{"formula": "CaGe4O9", "sg": "C2", "xc": "DD-RSH-CAM with spin-orbit coupling", "calculated excess of the least direct gap over the band gap by DD-RSH-CAM [eV]": 0.00}
{"formula": "AgAlTeSe", "sg": "I212121", "xc": "DD-RSH-CAM with spin-orbit coupling", "calculated excess of the least direct gap over the band gap by DD-RSH-CAM [eV]": 0.00}
{"formula": "In2Cu2Se3S", "sg": "C2", "xc": "DD-RSH-CAM with spin-orbit coupling", "calculated excess of the least direct gap over the band gap by DD-RSH-CAM [eV]": 0.00}
{"formula": "NbInO4", "sg": "C2/m", "xc": "DD-RSH-CAM with spin-orbit coupling", "calculated excess of the least direct gap over the band gap by DD-RSH-CAM [eV]": 0.33}
{"formula": "V2O5", "sg": "Cc", "xc": "DD-RSH-CAM", "calculated excess of the least direct gap over the band gap by DD-RSH-CAM [eV]": 0.20}
{"formula": "CuLuSe2", "sg": "P3m1", "xc": "DD-RSH-CAM with spin-orbit coupling", "calculated excess of the least direct gap over the band gap by DD-RSH-CAM [eV]": 0.49}